DFT results

r²SCAN gives half-Heusler PtTmSb an enthalpy of formation of -1.38 eV/atom.
r2SCAN with HSE06 band edges gives a Ti antisite on the Mg site in tetragonal TiMg2O4 (site 4a: 0 0.25 0) an unpaired electron count at charge +2 of 0.00, an unpaired electron count at charge +1 of 1, an unpaired electron count at charge 0 of 2 and an unpaired electron count at charge -1 of 3.
PBEsol predicts that CuNi2Si (I4/mmm, tetragonal) has a volume of 10.7 Å³ per atom.
r2SCAN+rVV10 predicts that SbI3 (C2/m) (on the lattice of RuI3) has a modulus of rigidity (Hill average) of 19.20 GPa, a polycrystalline Young's modulus (Hill) of 51.49 GPa and a Poisson's ratio ν_H in the Hill approximation of 0.341.
r²SCAN gives Li2PbGeS4 (I-42m) a hole Fröhlich parameter α_h of 3.57, an E_b (hole polaron) of 72 meV and a mean energy of the longitudinal polar phonons of 19 meV.
r²SCAN predicts that Fe3Se4 (I4_1, tetragonal) has a density of states effective mass for electrons of 3.4 m₀, an effective DOS N_c (T = 300 K) of 1.6e+20 cm⁻³, a CB1–CB2 separation within the CBM spin channel of 0.37 eV, a m_h of 3.5 m₀, a m_h* (DOS) of 3.8 m₀ and a VB effective density of states at room temperature of 1.9e+20 cm⁻³.
HSE06 gives SmSI (R-3m) a high-frequency relative permittivity of 4.73, a refractive index of 2.17, a refractive index anisotropy (Δn) of 0.144, a reflectance R (hν < E_g) of 0.137 and an electronic polarizability of 13.0 Å³ per formula unit.
r2SCAN+SOC predicts that Ag3PS4 (Pmn2_1, orthorhombic) has an intrinsic thermopower at 900 K of -634 μV/K.
r²SCAN predicts that LaTeO3Cl (Pnma, orthorhombic) has a mean atoms-in-molecules (AIM) charge on La of 2.25 e, a mean atoms-in-molecules (AIM) charge on Te of 2.36 e, a mean atoms-in-molecules (AIM) charge on Cl of -0.78 e and a mean atoms-in-molecules (AIM) charge on O of -1.28 e.
r2SCAN shifted to the HSE06 gap+SOC predicts that Sr4BiNTe (Cmcm) has a calculated absorption threshold measured from the band-gap energy of 0.46 eV, a direct-transition absorption onset at α = 10 × 10⁴ cm⁻¹ of 2.29 eV, a 589 nm absorption coefficient due to k-conserving transitions of 8.3 per μm and a theoretical maximum power conversion efficiency of a 0.5 μm thick solar cell from direct absorption of 19.5 %.
PBEsol predicts that the (010) surface of MoPt5 (Cmmm) (5.9 Å film) has a workfunction of 5.34 eV.
r²SCAN predicts that a (0001)-oriented surface of NiHf6Sb2 (P-62m, hexagonal) (top layer Hf3Sb2, then Hf3Ni and, on the other side, top layer Hf3Ni, then Hf3Sb2) has an averaged surface energy E_surf of 2.00 J/m² and an average tensile surface stress (τ_11 + τ_22)/2 of 1.5 N/m.
r2SCAN+U gives FeBa2As2O6 (C2/m, monoclinic) a maximum phonon wavenumber of 801 cm-1, an average phonon frequency ⟨ω⟩ of 281 cm-1, a first-moment Debye temperature of 539 K, a largest gap in the vibrational density of states (VDOS) of 178 cm-1, a zero-point vibrational energy (ZPVE) of 52.2 meV atom⁻¹ and a specific heat c_v at 298 K of 0.395 J/(g K).
r2SCAN+SOC predicts that GaHTe (Cm) has a spin splitting ΔE_VB of 0.00 meV, a spin-orbit-induced spin splitting in the conduction band of 35 meV and a conduction-band spin-splitting coefficient α of 0.82 eV Å.
r²SCAN predicts that BiCoY4 (P2_1/c, monoclinic) has a μ_0M of 0.13 T and a P(E_F) of 40 %.
r2SCAN+rVV10 predicts that YLa2P3 (P-3m1, trigonal) has a L* of 64, a CIELAB red-green coordinate a* of 3, a b* of 1 and a chroma (C*_ab) of 3.